Simulation summary

PBEsol gives B1 barium sulfide (at p = 1 GPa) a Poisson's ratio (Voigt–Reuss–Hill average) of 0.277, an aggregate compressional wave velocity V_P of 4.382 km/s, a polycrystalline transverse sound velocity of 2.435 km/s and a Debye temperature derived from elastic moduli of 256.8 K.

LDA predicts that lead telluride (PbTe) [Fm-3m, cubic] (at the lattice parameters of BaTe) has a Poisson's ratio (Voigt–Reuss–Hill average) of 0.074, an aggregate compressional wave velocity V_P of 2.307 km/s, a polycrystalline transverse sound velocity of 1.564 km/s and a Debye temperature derived from elastic moduli of 147.8 K. Experimentally, unstrained PbTe (NaCl type, Fm-3m) has a transverse speed of sound of 1600 m/s. Experimentally, unstrained PbTe (cubic, Fm-3m) has a Poisson's ratio of 0.27 (polycrystal, 293 K) and a Debye temperature of 125 K (single crystal). Experimentally, unstrained PbTe (rock-salt, Fm-3m) has a longitudinal speed of sound of 2910 m/s, or 2.91 km/s (ultrasonic).

PBEsol gives zinc-blende CdSe [F-43m] (+0.5% biaxial strain in the (001) plane) a Poisson's ratio (Voigt–Reuss–Hill average) of 0.361, an aggregate compressional wave velocity V_P of 3.551 km/s, a polycrystalline transverse sound velocity of 1.656 km/s and a Debye temperature derived from elastic moduli of 182.4 K. Experiment gives unstrained CdSe (P63mc) a Poisson's ratio of 0.37, a longitudinal speed of sound of 3.63 km/s, a transverse speed of sound of 1.54 km/s (single crystal, 300 K, piezoelectrically active shear mode) and a Debye temperature of 181.7 K (at 0 K).

PBEsol gives rock-salt scandium nitride a Poisson's ratio (Voigt–Reuss–Hill average) of 0.192, an aggregate compressional wave velocity V_P of 9.948 km/s, a polycrystalline transverse sound velocity of 6.145 km/s and a Debye temperature derived from elastic moduli of 902.4 K. Experimentally, it has a Debye temperature of 721 K.

r2SCAN gives TiMo3 [Cmmm, orthorhombic] a Poisson's ratio (Voigt–Reuss–Hill average) of 0.312, an aggregate compressional wave velocity V_P of 6.319 km/s, a polycrystalline transverse sound velocity of 3.303 km/s and a Debye temperature derived from elastic moduli of 439.1 K.

PBEsol predicts that AuSn3 [Pm-3m, cubic] has a Poisson's ratio (Voigt–Reuss–Hill average) of 0.446.

PBEsol gives potassium tantalate (KTaO3) [Pm-3m, cubic] (at p = 6 GPa) a Poisson's ratio (Voigt–Reuss–Hill average) of 0.252, an aggregate compressional wave velocity V_P of 7.569 km/s, a polycrystalline transverse sound velocity of 4.356 km/s and a Debye temperature derived from elastic moduli of 622.9 K. When KTaO3 (Pm-3m) at ambient pressure is measured, the Poisson's ratio is 0.27. When KTaO3 (cubic perovskite, Pm-3m) at ambient pressure is measured, the Debye temperature is 594 K (from elastic constants, low-temperature limit).

AM05 predicts that LiAg7 [Fm-3m, cubic] has a Poisson's ratio (Voigt–Reuss–Hill average) of 0.333, an aggregate compressional wave velocity V_P of 3.951 km/s, a polycrystalline transverse sound velocity of 1.979 km/s and a Debye temperature derived from elastic moduli of 259.4 K.